- MnB4 (space group P21/c): DFT (LDA) volume of the unit cell (20 atoms) 138.2 Å³
- Y$_2$ScNbO$_7$ (space group No. 8): DFT-PBE volume of the unit cell 353.5 Å³, number of atoms in the cell 22
- ScSiSe3 (space group R-3): SevenNet-0+D3(BJ) (machine-learned potential) volume of the unit cell (hexagonal axes) 721.3 Å³, number of formula units Z 6, volume per atom 24.04 Å³
- layered perovskite Cs$_3$Sb$_2$Br$_9$: WC volume of the unit cell 510.9 Å³, number of atoms in the cell 14
- WRuO4 (space group P-421m): PET-MAD-S 1.6 (machine-learned potential) volume of the unit cell (Z = 2) 130.7 Å³
- SnPb$_3$Se$_4$ (space group No. 221): DFT-PBEsol volume of the unit cell (8 atoms) 223.6 Å³, volume per atom 27.95 Å³
- body-centered cubic Mg: EAM (force field) volume of the unit cell (2 atoms) 46.45 Å³
- LiInSi$_2$O$_6$ (space group No. 15): DFT-HSE06 volume of the unit cell 453.7 Å³, number of formula units Z 4
- YBaCuMnO5 (space group P4mm): MACE-MPA-0 (machine-learned potential) volume of the unit cell 118.9 Å³, number of atoms in the cell 9, volume per atom 13.21 Å³
- ZnIn$_2$Te$_3$Se (space group No. 8): PBE+D3(BJ) volume of the unit cell (14 atoms) 450.5 Å³
- BaSrNb$_2$O$_6$ (space group No. 123): DFT-r2SCAN volume of the unit cell 134.6 Å³, number of formula units Z 1, volume per atom 13.46 Å³
- Si2CN (space group R-3m): PET-MAD-S 1.6 (machine-learned potential) volume of the unit cell (hexagonal axes, 12 atoms) 103.9 Å³
- CdIr$_3$ (space group No. 44): DFT-r2SCAN volume of the unit cell 121.4 Å³, number of formula units Z 2
- Mg$_4$SeTe$_3$ (space group No. 8): DFT-PBE volume of the unit cell 517.7 Å³, number of atoms in the cell 16, volume per atom 32.36 Å³
- AgBiSCl2 (space group Cmcm): PBE+D3(BJ) volume of the unit cell (Z = 4) 473.6 Å³
- Ba$_3$MgNb$_2$O$_9$ (space group No. 164): DFT-r2SCAN volume of the unit cell (15 atoms) 205.8 Å³
- GaV$_4$N$_3$ (space group No. 194): DFT-r2SCAN volume of the unit cell 157.4 Å³, number of atoms in the cell 16
- CsAlO$_2$ (space group No. 227): r2SCAN+rVV10 volume of the unit cell 531.2 Å³, number of atoms in the cell 32
- Ta$_4$CoFe$_3$ (space group No. 139): MACE-MPA-0 (machine-learned potential) volume of the unit cell (Z = 4) 456.8 Å³
- Ge$_2$Sn$_3$Si$_2$C (space group No. 38): r2SCAN+SOC volume of the unit cell (Z = 2) 372.0 Å³
- MgHgGeS$_4$ (space group No. 82): DFT-r2SCAN volume of the unit cell (Z = 2) 328.0 Å³
- YMn3Ga9 (space group C2/m, #12): DFT-r2SCAN (remark: doubtful) volume of the unit cell 419.1 Å³, number of formula units Z 2
- InBN2 (space group P3m1): PET-OMAD-S (machine-learned potential) volume of the unit cell (Z = 1) 41.89 Å³
- RbTlPuSe$_3$ (space group No. 11): r2SCAN+rVV10 volume of the unit cell 379.8 Å³, number of atoms in the cell 12